Compound & Space group & Functional & Result \\
\hline
Sc$_{5}$Ge$_{4}$ & #62 & r2SCAN meta-GGA & volume of the unit cell (Z = 4) 712.8 Å³ \\
Ti$_{4}$CN$_{3}$ & #12 & DFT (PBEsol) & unit cell volume (Z = 2) 151.0 Å³ \\
monoclinic Cu$_{2}$GeS$_{3}$ & #9 & PET-OMat-S (machine-learned potential) & cell volume V 450.6 Å³; number of atoms in the cell 24 \\
Y$_{4}$BiTe$_{3}$ & #139 & r2SCAN meta-GGA & conventional cell volume (16 atoms) 477.8 Å³; volume per atom 29.86 Å³ \\
alpha-W$_{2}$C & #164 & MACE-MPA-0 (machine-learned potential) & unit-cell volume (3 atoms) 37.89 Å³ \\
NiInC & #6 & r2SCAN meta-GGA & cell volume 1092 Å³; number of formula units Z 24 \\
Ga4SnS7 & Pc & OFR2 & conventional cell volume 551.5 Å³; number of formula units Z 2; volume per atom 22.98 Å³ \\
UNSe & Cmce & r2SCAN meta-GGA & conventional cell volume (Z = 8) 442.8 Å³ \\
BaNi4O8 & R-3m & HSE06 hybrid DFT & unit cell volume (hexagonal axes, Z = 3) 526.9 Å³ \\
Sc$_{3}$CO$_{2}$ & #12 & DFT (PBEsol) & cell volume (Z = 6) 407.9 Å³ \\
Sb$_{4}$S$_{5}$ & #4 & PET-OMAD-S+D3(BJ) (machine-learned potential) & unit cell volume 436.1 Å³; number of atoms in the cell 18; volume per atom 24.23 Å³ \\
ordered CdTe$_{0.5}$Se$_{0.5}$ & #115 & DFT (PBE) & unit cell volume (4 atoms) 130.5 Å³ \\
Pb$_{2}$SSe & #129 & r2SCAN meta-GGA & unit cell volume 224.9 Å³; number of formula units Z 2 \\
CuAl$_{2}$ & #62 & r2SCAN meta-GGA & unit cell volume 174.8 Å³; number of atoms in the cell 12; volume per atom 14.57 Å³ \\
SrAuAg & #187 & DFT-LDA & cell volume (3 atoms) 71.18 Å³; volume per atom 23.73 Å³ \\
RuPt & #166 & PET-OMat-S (machine-learned potential) & conventional cell volume (hexagonal axes) 87.84 Å³; number of atoms in the cell 6 \\
SnSi$_{4}$C & #156 & r2SCAN+rVV10 & cell volume 217.0 Å³; number of atoms in the cell 12 \\
BaB$_{2}$C$_{5}$ & #5 & r2SCAN meta-GGA & cell volume 420.5 Å³; number of atoms in the cell 32; volume per atom 13.14 Å³ \\
half-Heusler LiZnAs & - & r2SCAN meta-GGA & unit cell volume (Z = 4) 205.9 Å³; volume per atom 17.16 Å³ \\
2H-SnS$_{2}$ & #164 & r2SCAN+rVV10 & volume of the conventional unit cell (3 atoms) 69.15 Å³ \\
BaCrSe3 & P-1 & r2SCAN+rVV10 & unit cell volume 546.2 Å³; number of formula units Z 4 \\
Ta$_{5}$Pd & #2 & DFT (PBEsol) & cell volume (Z = 1) 102.9 Å³ \\
Ru$_{2}$NiAl & #225 & PET-OMat-S (machine-learned potential) & volume of the conventional unit cell 208.0 Å³; number of formula units Z 4; volume per atom 13.00 Å³ \\
CaLaIrIn & Amm2 & DFT (PBEsol) & unit cell volume 208.2 Å³; number of formula units Z 2 \\
Cs3MoO3Br3 & R3 & PET-MAD-S 1.6+D3(BJ) (machine-learned potential) & cell volume (hexagonal axes) 900.1 Å³; number of formula units Z 3 \\
Li2PdPt2SN8 & C2/m & r2SCAN meta-GGA & unit cell volume 300.5 Å³; number of atoms in the cell 28 \\
ordered Cd$_{0.25}$Hg$_{0.75}$S$_{0.25}$Se$_{0.25}$Te$_{0.5}$ & #8 & PET-MAD-S 1.6 (machine-learned potential) & conventional cell volume 503.1 Å³; number of atoms in the cell 16 \\
V$_{7}$Ir & #139 & r2SCAN meta-GGA & conventional cell volume (16 atoms) 211.3 Å³ \\
MgCr$_{2}$Se$_{4}$ & #227 & r2SCAN meta-GGA & unit-cell volume (56 atoms) 1231 Å³ \\
Sr2HfNbO6 & No. 123 & DFT (PBEsol) & unit-cell volume 133.6 Å³; number of formula units Z 1; volume per atom 13.36 Å³ \\
YScSeS & #160 & r2SCAN meta-GGA & cell volume V (hexagonal axes, Z = 3) 251.0 Å³ \\
ordered CuIn$_{0.5}$Ga$_{0.5}$O$_{2}$ & #164 & r2SCAN meta-GGA & unit cell volume 98.13 Å³; number of atoms in the cell 8 \\